Calculated properties

Task: estimate the DFT-r2SCAN result for Au5Ag2Pt2 in P-1.
Answer: plasma frequency 6.28 eV, rms band velocity at the Fermi level 8.61 ×10⁵ m/s, resistivity–mean free path product (ρλ) 11.1 ×10⁻¹⁶ Ω m², smallest principal plasma frequency 5.85 eV, ħω_p (max) 6.51 eV and resistivity–mean free path product along the best axis 10.2 ×10⁻¹⁶ Ω m²